Computed values

CsPtS2 (Cmcm)
functional: r²SCAN+rVV10 shifted to the HSE06 gap
ion-clamped dielectric constant: 14.3
static electronic birefringence: 3.733
birefringence at 589 nm: 2.347
absorption threshold for vertical transitions at α = 1 μm⁻¹: 0.82 eV

LaMnGeO5 (P-1)
functional: HSE06
ion-clamped dielectric constant: 4.10
RI: 2.02
birefringence: 0.184
sub-bandgap reflectance: 0.115
electronic polarizability volume: 12.4 Å³ per formula unit

Mg2CrV3O8 (R-3)
functional: HSE06
ion-clamped dielectric constant: 4.11
RI: 2.03
birefringence: 0.041
sub-bandgap reflectance: 0.115
electronic polarizability volume: 18.1 Å³ per formula unit

Cu2GaAlSe2S2 (C2)
functional: B3LYP
ion-clamped dielectric constant: 6.35
lowest zone-center optical phonon frequency: 69 cm-1
highest Γ-point phonon frequency including LO–TO splitting: 429 cm-1

olivine FePO4 (Pnma)
functional: HSE06
ion-clamped dielectric constant: 3.56
RI: 1.89
birefringence: 0.053
sub-bandgap reflectance: 0.094
electronic polarizability volume: 7.56 Å³ per formula unit
expt.: refractive index 1.91 (heterosite, at 589 nm, greatest principal value, natural mineral, may contain Mn)

BaCe2O4 (Pnma)
functional: HSE06
ion-clamped dielectric constant: 4.07
RI: 2.02
birefringence: 0.038
sub-bandgap reflectance: 0.114
electronic polarizability volume: 14.8 Å³ per formula unit

AgAlGeTe4 (I-4)
functional: r²SCAN and r²SCAN+rVV10
ion-clamped dielectric constant: 10.2
vibrational part of the static dielectric constant: 2.05
RI: 3.19
birefringence: 0.038
sub-bandgap reflectance: 0.274
electronic polarizability volume: 39.0 Å³ per formula unit

Bi2O2(TeO3) (C2)
functional: r2SCAN
ion-clamped dielectric constant: 5.30

Ba4O3 (P-43m)
functional: r²SCAN and r²SCAN+rVV10
ion-clamped dielectric constant: 17.4
vibrational part of the static dielectric constant: 4.17
RI: 4.18
birefringence: 0.000
sub-bandgap reflectance: 0.377
electronic polarizability volume: 44.3 Å³ per formula unit

Ag2MgGeS4 (Pmn21)
functional: r2SCAN
ion-clamped dielectric constant: 5.60
vibrational part of the static dielectric constant: 2.36
RI: 2.37
birefringence: 0.114
sub-bandgap reflectance: 0.165
electronic polarizability volume: 25.8 Å³ per formula unit

yttrium chromate(VI) (Y2Cr3O12) (Fddd)
functional: HSE06
ion-clamped dielectric constant: 3.54
RI: 1.88
birefringence: 0.105
sub-bandgap reflectance: 0.094
electronic polarizability volume: 25.9 Å³ per formula unit

orthorhombic Ba2SiO4 (Pnma)
functional: r2SCAN
ion-clamped dielectric constant: 3.35
vibrational part of the static dielectric constant: 12.6
RI: 1.83
birefringence: 0.029
sub-bandgap reflectance: 0.086
electronic polarizability volume: 11.7 Å³ per formula unit
expt.: refractive index 1.83 (at 589 nm, greatest principal value)